DFT results

Compound  Space group  Theory  Result
defect chalcopyrite Al2ZnTe4  -  r2SCAN+rVV10 and r2SCAN  electron polaron coupling constant α 0.414; electron-polaron binding energy Eb 13 meV; m*_pol (electron) 0.37 mₑ; hole Fröhlich coupling constant 0.551; E_bind of the hole polaron 17 meV; polaronic hole mass 0.63 mₑ
antifluorite Na2Te  -  r2SCAN+rVV10 and r2SCAN  electron polaron coupling constant α 1.26; electron-polaron binding energy Eb 30 meV; m*_pol (electron) 0.30 mₑ; hole Fröhlich coupling constant 3.58; E_bind of the hole polaron 89 meV; polaronic hole mass 4.8 mₑ
cubic SnBaO3  -  r²SCAN  electron polaron coupling constant α 1.21; electron-polaron binding energy Eb 72 meV; m*_pol (electron) 0.24 mₑ; hole Fröhlich coupling constant 3.54; E_bind of the hole polaron 217 meV; polaronic hole mass 4.2 mₑ
half-Heusler HfRhSb  F-43m  r²SCAN  electron polaron coupling constant α 0.540; electron-polaron binding energy Eb 16 meV; m*_pol (electron) 1.6 mₑ; hole Fröhlich coupling constant 0.328; E_bind of the hole polaron 9.5 meV; polaronic hole mass 0.55 mₑ
SrNaAs  No. 189  r2SCAN+rVV10 and r2SCAN  electron polaron coupling constant α 0.704; electron-polaron binding energy Eb 16 meV; m*_pol (electron) 0.18 mₑ; hole Fröhlich coupling constant 1.26; E_bind of the hole polaron 29 meV; polaronic hole mass 0.50 mₑ
Tl2CS3  No. 15  r2SCAN+rVV10 and r2SCAN  electron polaron coupling constant α 2.14; electron-polaron binding energy Eb 38 meV; m*_pol (electron) 1.0 mₑ; average longitudinal optical (LO) phonon energy 17 meV
NiNa2H6  No. 225  r²SCAN  electron polaron coupling constant α 2.39; electron-polaron binding energy Eb 101 meV; m*_pol (electron) 0.85 mₑ; hole Fröhlich coupling constant 4.28; E_bind of the hole polaron 186 meV
Ba2Zr3O8  C2/m  r²SCAN  electron polaron coupling constant α 4.03; electron-polaron binding energy Eb 280 meV; m*_pol (electron) 4.6 mₑ; average longitudinal optical (LO) phonon energy 66 meV
AlCa2F7  No. 62  r²SCAN  electron polaron coupling constant α 4.15; electron-polaron binding energy Eb 249 meV; m*_pol (electron) 1.6 mₑ; average longitudinal optical (LO) phonon energy 56 meV
B1 KI  -  r2SCAN+rVV10 and r2SCAN  electron polaron coupling constant α 2.34; electron-polaron binding energy Eb 43 meV; m*_pol (electron) 0.52 mₑ; hole Fröhlich coupling constant 5.18; E_bind of the hole polaron 100 meV; polaronic hole mass 8.9 mₑ
Ba5B4TeO14  No. 128  r²SCAN  electron polaron coupling constant α 4.37; electron-polaron binding energy Eb 200 meV; m*_pol (electron) 2.8 mₑ; hole Fröhlich coupling constant 10.1; average longitudinal optical (LO) phonon energy 43 meV
ZnO  P3m1  r²SCAN  electron polaron coupling constant α 0.722; electron-polaron binding energy Eb 51 meV; m*_pol (electron) 0.22 mₑ; average longitudinal optical (LO) phonon energy 70 meV
Rb2O2H2SeCl4  No. 36  r²SCAN  electron polaron coupling constant α 5.92; hole Fröhlich coupling constant 7.63; average longitudinal optical (LO) phonon energy 28 meV
Pd4TiZr2Sb4  No. 121  r²SCAN  electron polaron coupling constant α 0.132; electron-polaron binding energy Eb 3.6 meV; m*_pol (electron) 0.58 mₑ; hole Fröhlich coupling constant 0.159; E_bind of the hole polaron 4.3 meV; polaronic hole mass 0.64 mₑ
ordered ZnTe0.5Se0.5  No. 115  r2SCAN+rVV10 and r2SCAN  electron polaron coupling constant α 0.308; electron-polaron binding energy Eb 8.8 meV; m*_pol (electron) 0.13 mₑ; hole Fröhlich coupling constant 0.581; E_bind of the hole polaron 17 meV; polaronic hole mass 0.46 mₑ
ordered CdSe0.25S0.75  No. 160  r2SCAN+rVV10 and r2SCAN  electron polaron coupling constant α 0.479; electron-polaron binding energy Eb 16 meV; m*_pol (electron) 0.15 mₑ; hole Fröhlich coupling constant 1.29; E_bind of the hole polaron 44 meV; average longitudinal optical (LO) phonon energy 34 meV
SnCdP2 chalcopyrite  -  r2SCAN+rVV10 and r2SCAN  electron polaron coupling constant α 0.097; electron-polaron binding energy Eb 3.8 meV; m*_pol (electron) 0.076 mₑ; hole Fröhlich coupling constant 0.196; E_bind of the hole polaron 7.6 meV; average longitudinal optical (LO) phonon energy 39 meV
LuCsS2  No. 166  r2SCAN+rVV10 and r2SCAN  electron polaron coupling constant α 1.72; electron-polaron binding energy Eb 58 meV; m*_pol (electron) 0.63 mₑ; hole Fröhlich coupling constant 2.22; E_bind of the hole polaron 75 meV; polaronic hole mass 1.3 mₑ
PrP3O9·3H2O  P-6  r²SCAN  electron polaron coupling constant α 2.77; electron-polaron binding energy Eb 173 meV; m*_pol (electron) 0.93 mₑ; average longitudinal optical (LO) phonon energy 60 meV
GaP3O9  Cc  r²SCAN  electron polaron coupling constant α 2.13; electron-polaron binding energy Eb 179 meV; m*_pol (electron) 0.82 mₑ; hole Fröhlich coupling constant 7.16; average longitudinal optical (LO) phonon energy 82 meV
AlNaK2As2  No. 72  r2SCAN+rVV10 and r2SCAN  electron polaron coupling constant α 0.787; electron-polaron binding energy Eb 19 meV; m*_pol (electron) 0.21 mₑ; average longitudinal optical (LO) phonon energy 24 meV
MgSb  No. 61  r2SCAN+rVV10 and r2SCAN  electron polaron coupling constant α 0.404; electron-polaron binding energy Eb 9.0 meV; m*_pol (electron) 0.35 mₑ; hole Fröhlich coupling constant 0.578; E_bind of the hole polaron 13 meV; polaronic hole mass 0.69 mₑ
ordered SrSe0.75S0.25  No. 166  r2SCAN+rVV10 and r2SCAN  electron polaron coupling constant α 1.71; electron-polaron binding energy Eb 49 meV; m*_pol (electron) 0.56 mₑ; hole Fröhlich coupling constant 2.16; E_bind of the hole polaron 63 meV; polaronic hole mass 1.1 mₑ